Calculated properties

Calculations on RbIO3 (R3m) with DFT (r2SCAN) yield a non-polar reference's energy above the crystal of 290 meV/atom.